Computed values

At the r²SCAN level, Ra₂CaWO₆ (space group Fm-3m) shows a unit cell volume of 618.5 Å³ and a number of formula units Z of 4.
At the optB86b-vdW level, TaMo₂SbS₆ (space group C2/m) shows a unit cell volume of 794.0 Å³ and a number of atoms in the cell of 40.
According to PBEsol, gold(III) selenide (space group Fdd2) has a unit cell volume of 908.2 Å³ and a number of atoms in the cell of 40.
At the r²SCAN level, Zr₆NbIn₅ (space group Cmmm) shows a unit cell volume of 522.0 Å³ and a number of formula units Z of 2.
According to r2SCAN+rVV10, HgPd₃Te₄ (space group C2/m) has a unit cell volume of 406.1 Å³ and a number of formula units Z of 2.
At the MS1 level, AlMo₃ (space group Immm) shows a unit cell volume of 122.7 Å³ and a number of atoms in the cell of 8.
At the r2SCAN+rVV10 level, CdAl4As4Se (space group R3m) shows a unit cell volume (hexagonal axes) of 709.2 Å³ and a number of formula units Z of 3.
According to HSE06, Ta₂Mo₃C₂N₃ (space group P-6m2) has a unit cell volume of 103.7 Å³ and a number of atoms in the cell of 10.
According to r2SCAN+D3(BJ)-ATM+SOC, Rb2Au2SeS (space group Amm2) has a unit cell volume (12 atoms) of 366.5 Å³ and a volume per atom of 30.54 Å³.
At the PBE+D3(BJ) level, Bi3Te2Se (space group P3m1) shows a unit cell volume of 384.3 Å³ and a number of atoms in the cell of 12.
According to PBE, NiAl₂ (space group P2₁/m) has a unit cell volume of 82.31 Å³ and a number of atoms in the cell of 6.
According to r²SCAN, VRh (space group Cmmm) has a unit cell volume of 107.4 Å³ and a number of atoms in the cell of 8.
At the PBE+D4 level, ordered Ga₀.₂In₀.₈Sb (space group Imm2) shows a unit cell volume of 678.5 Å³ and a number of atoms in the cell of 20.
At the PBEsol level, Nb₂Co₃Cu (space group Ama2) shows a unit cell volume of 299.7 Å³, a number of atoms in the cell of 24 and a volume per atom of 12.49 Å³.
At the PBEsol level, Sc₆Ni₃PtCu₆ (space group P-6) shows a unit cell volume (Z = 1) of 249.6 Å³.
According to HSE06+D3, ScOCl (space group Pmmn) has a unit cell volume (Z = 2) of 107.7 Å³.
At the CHGNet 0.3.0 (machine-learned potential) level, scheelite-type BaWO4 (space group I41/a) shows a unit cell volume of 422.4 Å³ and a number of formula units Z of 4.
At the r²SCAN level, Ta₃W₂C₅ (space group Immm) shows a unit cell volume (20 atoms) of 216.1 Å³.
According to AM05, Ca₂BiIO₆ (space group R3) (remark: doubtful: it relaxed to a cell whose proportions differ from the given one's by over 8%) has a unit cell volume (hexagonal axes) of 455.3 Å³ and a number of atoms in the cell of 30.
According to PET-OMAD-S+D3(BJ) (machine-learned potential), Ge₃Sn₃N₈ (space group P-6) has a unit cell volume of 191.7 Å³ and a number of formula units Z of 1.
According to mBEEF, Y2ZrN3 (space group P-3m1) has a unit cell volume of 81.42 Å³ and a number of atoms in the cell of 6.
At the r²SCAN level, Fr₂MgTe₂ (space group Ibam) shows a unit cell volume (Z = 4) of 947.9 Å³.
At the PBE level, BaMnGe (space group P4/nmm) shows a unit cell volume (6 atoms) of 177.5 Å³.
At the PBE level, ordered Sc₀.₆In₀.₄N (space group C2/m) shows a unit cell volume of 244.9 Å³ and a number of atoms in the cell of 20.